Computed values

| Compound | Symmetry | Method | Remark | Result |
|---|---|---|---|---|
| ordered HgS$_{0.25}$Te$_{0.75}$ | P3m1 | DFT (PBEsol) | - | G$_{VRH}$ 12.99 GPa; Young's modulus (Voigt–Reuss–Hill average) 35.49 GPa; elastic stiffness c11 61.29 GPa; elastic stiffness c12 37.95 GPa; elastic stiffness c13 30.48 GPa; elastic stiffness c33 75.82 GPa |
| AlCuNiTa | F-43m | MACE-MPA-0 (machine-learned potential) | - | G$_{VRH}$ 63.90 GPa; Young's modulus (Voigt–Reuss–Hill average) 173.2 GPa; elastic stiffness c11 241.9 GPa; elastic stiffness c12 177.7 GPa; elastic stiffness c44 101.0 GPa; Poisson's ratio from the Hill-averaged bulk and shear moduli 0.355 |
| KZrSbO5 | C2/c | DFT (PBEsol) | - | G$_{VRH}$ 30.54 GPa; Young's modulus (Voigt–Reuss–Hill average) 79.96 GPa; Poisson's ratio from the Hill-averaged bulk and shear moduli 0.309; longitudinal sound velocity v$_l$ (polycrystalline) 5.024 km s⁻¹; S-wave velocity of the polycrystalline material 2.642 km s⁻¹ |
| Mn$_2$P | P4/nmm | SevenNet-l3i5 (machine-learned potential) | not the ground state | G$_{VRH}$ 67.22 GPa; Young's modulus (Voigt–Reuss–Hill average) 179.2 GPa; elastic stiffness c11 250.6 GPa; elastic stiffness c12 178.3 GPa; elastic stiffness c13 125.5 GPa; elastic stiffness c33 257.6 GPa |